First-principles data

Re2N in P63/mmc was studied in DFT-PBEsol, where its net magnetic moment μ equals 0.00 Bohr magnetons per atom.
Within DFT-PBEsol, a slab model of the (0001) surface of RuIr2Co2 intermetallic (slab thickness of about 10 Å, indexed in the ordered cell, Ir atoms nearest the surface replaced with Rh) (remark: doubtful) is found to have a net magnetic moment μ of 0.84 Bohr magnetons per atom.
Within r2SCAN+rVV10, BaGeO2 in Pnma is found to have a net magnetic moment μ of 0.00 Bohr magnetons per atom.
NbVCo3 in P-1 was studied in DFT-r2SCAN, where its net magnetic moment μ equals 0.00 Bohr magnetons per atom.
Ti8ON4 in P-4m2 was studied in DFT-r2SCAN, where its net magnetic moment μ equals 0.00 Bohr magnetons per atom.
Nb2Fe intermetallic in P4_2/mnm was studied in DFT-r2SCAN, where its net magnetic moment μ equals 0.00 Bohr magnetons per atom.
V2Pt3S4Se6 in P3m1 (ε_biax = +1.5% in the (0001) plane, all other strains zero) was studied in rev-vdW-DF2, where its net magnetic moment μ equals 0.16 Bohr magnetons per atom.
magnesium tantalum fluoride (MgTaF6) in P-1 was studied in DFT-r2SCAN, where its net magnetic moment μ equals 0.12 Bohr magnetons per atom.
Within r2SCAN+rVV10, iron zinc arsenide (Fe3Zn3As4) in Im-3m is found to have a net magnetic moment μ of 0.00 Bohr magnetons per atom.
Within DFT-r2SCAN, CoAuCu3In in P3m1 is found to have a net magnetic moment μ of 0.32 Bohr magnetons per atom.
Within DFT-r2SCAN, hexagonal CuS is found to have a net magnetic moment μ of 0.00 Bohr magnetons per atom.
Within DFT-r2SCAN, YPO4 in Pnma is found to have a net magnetic moment μ of 0.00 Bohr magnetons per atom.
bismuth magnesium selenide (Bi2MgSe4) in P4_122 was studied in DFT-r2SCAN, where its net magnetic moment μ equals 0.00 Bohr magnetons per atom.
Within DFT-r2SCAN, samarium technetium germanide (SmTcGe) in P4/nmm (remark: 4f moments left out) is found to have a net magnetic moment μ of 0.10 Bohr magnetons per atom.
Cs3MoBr6 in P21/c was studied in r2SCAN+U+rVV10, where its net magnetic moment μ equals 0.00 Bohr magnetons per atom.
K3Au3Sb2 in R-3m was studied in r2SCAN+rVV10, where its net magnetic moment μ equals 0.00 Bohr magnetons per atom.
Within DFT-r2SCAN, manganese aluminum silicide (MnAl9Si2) in P-3m1 is found to have a net magnetic moment μ of 0.00 Bohr magnetons per atom.
FePd5 intermetallic in Cmmm was studied in DFT-r2SCAN, where its net magnetic moment μ equals 0.88 Bohr magnetons per atom.
Pd6As in P4/mmm was studied in DFT-r2SCAN, where its net magnetic moment μ equals 0.00 Bohr magnetons per atom.
Within r2SCAN+U, Co3TeO6 in R3 is found to have a net magnetic moment μ of 0.00 Bohr magnetons per atom.
TlBaMg3V3O12 in Imma was studied in DFT-r2SCAN, where its net magnetic moment μ equals 0.00 Bohr magnetons per atom.
Within DFT-HSE06, manganese cobalt indium nitride (MnCo2InN) in P4/mmm (+1.6% strain along [001], no Poisson relaxation) is found to have a net magnetic moment μ of 1.18 Bohr magnetons per atom.
Within DFT (LDA), chromium sulfide (CrS) in P6_3/mmc (ε_biax = +2.4% in the (0001) plane, all other strains zero) is found to have a net magnetic moment μ of 0.00 Bohr magnetons per atom.
Tm2GaSiSe4 in P-3m1 was studied in DFT-r2SCAN (remark: 4f moments left out), where its net magnetic moment μ equals 0.00 Bohr magnetons per atom.